Q: What does r2SCAN give for NaCl-type lanthanum monophosphide?
A: The unit-cell volume is 223.2 Å³, the number of formula units Z is 4 and the volume per atom is 27.90 Å³.